First-principles data

| crystal | symmetry | method | result |
|---|---|---|---|
| RbSbS<sub>6</sub> | P2<sub>1</sub>/c | r2SCAN+rVV10 | absolute value of the nuclear quadrupole coupling constant of antimony 353 MHz; highest-frequency Sb NQR line 105 MHz |
| Ca<sub>2</sub>PdPt<sub>3</sub>Sn<sub>4</sub> | P-4m2 | r²SCAN | absolute value of the nuclear quadrupole coupling constant of palladium 69.7 MHz; highest-frequency Pd NQR line 20.9 MHz |
| CsGdSeS | P63mc | r2SCAN+rVV10 | absolute value of the nuclear quadrupole coupling constant of gadolinium 143 MHz; highest-frequency Gd NQR line 71.7 MHz; electric field gradient (EFG) V<sub>zz</sub> at selenium nuclei 0.50 ×10²¹ V/m²; EFG asymmetry parameter η at the Se site 0.04; electric field gradient (EFG) V<sub>zz</sub> at sulfur nuclei -0.35 ×10²¹ V/m²; EFG asymmetry parameter η at the S site 0.04 |
| C<sub>14</sub>H<sub>10</sub>ClNO<sub>2</sub> | Cc | r2SCAN+rVV10 | absolute value of the nuclear quadrupole coupling constant of chlorine 68.7 MHz; highest-frequency Cl NQR line 34.4 MHz |
| HfTiSnO6 | P42nm | r²SCAN | absolute value of the nuclear quadrupole coupling constant of titanium 12.6 MHz; highest-frequency Ti NQR line 2.57 MHz; electric field gradient (EFG) V<sub>zz</sub> at tin nuclei -4.46 ×10²¹ V/m²; EFG asymmetry parameter η at the Sn site 0.26 |
| In<sub>3</sub>CrCl<sub>6</sub> | R-3c | r2SCAN+U+rVV10 | absolute value of the nuclear quadrupole coupling constant of chromium 0.108 MHz; highest-frequency Cr NQR line 0.054 MHz; electric field gradient (EFG) V<sub>zz</sub> at chlorine nuclei 10.2 ×10²¹ V/m²; EFG asymmetry parameter η at the Cl site 0.31; absolute value of the nuclear quadrupole coupling constant of chlorine 20.2 MHz; highest-frequency Cl NQR line 10.3 MHz |
| Cr<sub>4</sub>InGaN<sub>2</sub> | P-6m2 | r²SCAN | absolute value of the nuclear quadrupole coupling constant of gallium 53.5 MHz; highest-frequency Ga NQR line 26.9 MHz; electric field gradient (EFG) V<sub>zz</sub> at nitrogen nuclei 0.59 ×10²¹ V/m²; EFG asymmetry parameter η at the N site 0.18; absolute value of the nuclear quadrupole coupling constant of nitrogen 0.291 MHz; highest-frequency N NQR line 0.231 MHz |
| C<sub>3</sub>HClS<sub>3</sub> | P2<sub>1</sub>/c | r2SCAN+rVV10 | absolute value of the nuclear quadrupole coupling constant of chlorine 74.9 MHz; highest-frequency Cl NQR line 37.5 MHz |
| ScMnPd<sub>2</sub> | P4/mmm | r²SCAN | absolute value of the nuclear quadrupole coupling constant of manganese 15.5 MHz; highest-frequency Mn NQR line 4.65 MHz; electric field gradient (EFG) V<sub>zz</sub> at palladium nuclei -7.01 ×10²¹ V/m²; EFG asymmetry parameter η at the Pd site 0.06; absolute value of the nuclear quadrupole coupling constant of palladium 112 MHz; highest-frequency Pd NQR line 33.5 MHz |
| LaRuIrGa<sub>2</sub> | I-4m2 | r²SCAN | absolute value of the nuclear quadrupole coupling constant of ruthenium 98.2 MHz; highest-frequency Ru NQR line 29.5 MHz; electric field gradient (EFG) V<sub>zz</sub> at gallium nuclei 2.35 ×10²¹ V/m²; EFG asymmetry parameter η at the Ga site 0.07; absolute value of the nuclear quadrupole coupling constant of gallium 9.73 MHz; highest-frequency Ga NQR line 4.87 MHz |
| TaNbNiPt | P4mm | r²SCAN | absolute value of the nuclear quadrupole coupling constant of niobium 16.3 MHz; highest-frequency Nb NQR line 2.72 MHz; electric field gradient (EFG) V<sub>zz</sub> at nickel nuclei -3.07 ×10²¹ V/m²; EFG asymmetry parameter η at the Ni site 0.00; absolute value of the nuclear quadrupole coupling constant of nickel 12.0 MHz; highest-frequency Ni NQR line 6.02 MHz |
| ScHf<sub>4</sub>In | Cmmm | r²SCAN | absolute value of the nuclear quadrupole coupling constant of indium 62.7 MHz; highest-frequency In NQR line 10.3 MHz |
| Sr<sub>2</sub>Ca<sub>2</sub>In<sub>2</sub>N | I4<sub>1</sub>/amd | r²SCAN | absolute value of the nuclear quadrupole coupling constant of calcium 5.08 MHz; highest-frequency Ca NQR line 1.08 MHz; electric field gradient (EFG) V<sub>zz</sub> at indium nuclei -4.52 ×10²¹ V/m²; EFG asymmetry parameter η at the In site 0.89; absolute value of the nuclear quadrupole coupling constant of indium 84.4 MHz; highest-frequency In NQR line 13.1 MHz |
| GdHfN<sub>2</sub> | R-3m | r²SCAN | absolute value of the nuclear quadrupole coupling constant of hafnium 379 MHz; highest-frequency Hf NQR line 81.3 MHz; electric field gradient (EFG) V<sub>zz</sub> at nitrogen nuclei -0.18 ×10²¹ V/m²; EFG asymmetry parameter η at the N site 0.16; absolute value of the nuclear quadrupole coupling constant of nitrogen 0.089 MHz; highest-frequency N NQR line 0.071 MHz |
| MnGe<sub>2</sub>O<sub>6</sub> | P4<sub>2</sub>/mnm | r2SCAN+U | absolute value of the nuclear quadrupole coupling constant of germanium 14.9 MHz; highest-frequency Ge NQR line 2.41 MHz |
| NbHTeS | R3m | r2SCAN+rVV10 | absolute value of the nuclear quadrupole coupling constant of sulfur 3.62 MHz; highest-frequency S NQR line 1.81 MHz |
| CaTiTeO6 | P-31c | r²SCAN | absolute value of the nuclear quadrupole coupling constant of titanium 13.0 MHz; highest-frequency Ti NQR line 2.78 MHz; electric field gradient (EFG) V<sub>zz</sub> at tellurium nuclei 1.42 ×10²¹ V/m²; EFG asymmetry parameter η at the Te site 0.00; electric field gradient (EFG) V<sub>zz</sub> at oxygen nuclei 9.12 ×10²¹ V/m²; EFG asymmetry parameter η at the O site 0.30 |
| tetragonal K2PtCl4 (potassium tetrachloroplatinate) | P4/mmm | r2SCAN+rVV10 | absolute value of the nuclear quadrupole coupling constant of chlorine 37.9 MHz; highest-frequency Cl NQR line 19.0 MHz |
| MgZn<sub>2</sub>CrN<sub>4</sub> | Pmn2<sub>1</sub> | r²SCAN | absolute value of the nuclear quadrupole coupling constant of zinc 3.93 MHz; highest-frequency Zn NQR line 1.11 MHz; electric field gradient (EFG) V<sub>zz</sub> at chromium nuclei -0.28 ×10²¹ V/m²; EFG asymmetry parameter η at the Cr site 0.62; absolute value of the nuclear quadrupole coupling constant of chromium 1.01 MHz; highest-frequency Cr NQR line 0.538 MHz |
| C<sub>15</sub>H<sub>18</sub>ClNO | P2<sub>1</sub> | r2SCAN+rVV10 | absolute value of the nuclear quadrupole coupling constant of nitrogen 4.22 MHz; highest-frequency N NQR line 3.19 MHz; electric field gradient (EFG) V<sub>zz</sub> at chlorine nuclei 36.6 ×10²¹ V/m²; EFG asymmetry parameter η at the Cl site 0.03; absolute value of the nuclear quadrupole coupling constant of chlorine 72.3 MHz; highest-frequency Cl NQR line 36.2 MHz |
| Sc2Mg2C | R-3m | r²SCAN | absolute value of the nuclear quadrupole coupling constant of magnesium 4.10 MHz; highest-frequency Mg NQR line 1.23 MHz; electric field gradient (EFG) V<sub>zz</sub> at carbon nuclei 0.63 ×10²¹ V/m²; EFG asymmetry parameter η at the C site 0.00 |
| SrGaIrO5 | C2/c | r²SCAN | absolute value of the nuclear quadrupole coupling constant of gallium 19.7 MHz; highest-frequency Ga NQR line 10.2 MHz |
| KSr<sub>2</sub>YBr<sub>8</sub> | P2/m | r2SCAN+rVV10 | absolute value of the nuclear quadrupole coupling constant of strontium 14.5 MHz; highest-frequency Sr NQR line 2.28 MHz; electric field gradient (EFG) V<sub>zz</sub> at yttrium nuclei 3.77 ×10²¹ V/m²; EFG asymmetry parameter η at the Y site 0.02 |
| KCrW2O8 | P-3m1 | r2SCAN+U | absolute value of the nuclear quadrupole coupling constant of chromium 1.00 MHz; highest-frequency Cr NQR line 0.504 MHz; electric field gradient (EFG) V<sub>zz</sub> at tungsten nuclei 3.02 ×10²¹ V/m²; EFG asymmetry parameter η at the W site 0.03 |
| BiAlO<sub>3</sub> | R3m | r²SCAN | absolute value of the nuclear quadrupole coupling constant of aluminum 1.58 MHz; highest-frequency Al NQR line 0.473 MHz; electric field gradient (EFG) V<sub>zz</sub> at oxygen nuclei -2.86 ×10²¹ V/m²; EFG asymmetry parameter η at the O site 0.49; absolute value of the nuclear quadrupole coupling constant of oxygen 1.77 MHz; highest-frequency O NQR line 0.509 MHz |
| Li<sub>2</sub>V(AsO<sub>4</sub>)(CO<sub>3</sub>) | P2<sub>1</sub>/m | r²SCAN | absolute value of the nuclear quadrupole coupling constant of vanadium 9.93 MHz; highest-frequency V NQR line 2.02 MHz; electric field gradient (EFG) V<sub>zz</sub> at carbon nuclei 3.12 ×10²¹ V/m²; EFG asymmetry parameter η at the C site 0.31; electric field gradient (EFG) V<sub>zz</sub> at arsenic nuclei 2.47 ×10²¹ V/m²; EFG asymmetry parameter η at the As site 0.77 |
| LaZnFeTiO<sub>6</sub> | Pc | r2SCAN+U | absolute value of the nuclear quadrupole coupling constant of zinc 34.6 MHz; highest-frequency Zn NQR line 9.92 MHz; electric field gradient (EFG) V<sub>zz</sub> at iron nuclei -3.50 ×10²¹ V/m²; EFG asymmetry parameter η at the Fe site 0.33; electric field gradient (EFG) V<sub>zz</sub> at titanium nuclei -4.86 ×10²¹ V/m²; EFG asymmetry parameter η at the Ti site 0.71 |
| La<sub>2</sub>Ni<sub>3</sub>Ga<sub>6</sub> | P-62m | r²SCAN | absolute value of the nuclear quadrupole coupling constant of nickel 5.79 MHz; highest-frequency Ni NQR line 2.90 MHz |
| CuGa<sub>2</sub>Se<sub>3</sub>Cl | Cm | r2SCAN+rVV10 | absolute value of the nuclear quadrupole coupling constant of chlorine 31.4 MHz; highest-frequency Cl NQR line 16.6 MHz |
| MgSc<sub>3</sub>Zr<sub>2</sub>N<sub>6</sub> | C2/m | r²SCAN | absolute value of the nuclear quadrupole coupling constant of zirconium 4.87 MHz; highest-frequency Zr NQR line 1.45 MHz |
| In<sub>4</sub>GeSb<sub>2</sub>Te | I-42m | r2SCAN+rVV10 | absolute value of the nuclear quadrupole coupling constant of germanium 4.91 MHz; highest-frequency Ge NQR line 0.819 MHz; electric field gradient (EFG) V<sub>zz</sub> at antimony nuclei 1.38 ×10²¹ V/m²; EFG asymmetry parameter η at the Sb site 0.00; absolute value of the nuclear quadrupole coupling constant of antimony 18.1 MHz; highest-frequency Sb NQR line 5.42 MHz |
| Co2HfIn | P4/mmm | r²SCAN | absolute value of the nuclear quadrupole coupling constant of hafnium 754 MHz; highest-frequency Hf NQR line 162 MHz; electric field gradient (EFG) V<sub>zz</sub> at indium nuclei -11.4 ×10²¹ V/m²; EFG asymmetry parameter η at the In site 0.00; absolute value of the nuclear quadrupole coupling constant of indium 212 MHz; highest-frequency In NQR line 35.4 MHz |